DFT results

BiMgRb [P4/nmm] by r2SCAN+rVV10 => volume per atom 35.2 Å³/atom
Mo2GaC(0001) [P6_3/mmc] deposited on ditantalum silicide (101) [I4/mcm], coincidence cell 2 by r2SCAN+rVV10 => work of separation per unit area 4.77 J/m^2, shortest film–substrate distance 2.45 Å, work function of Mo2GaC minus that of Ta2Si 0.674 eV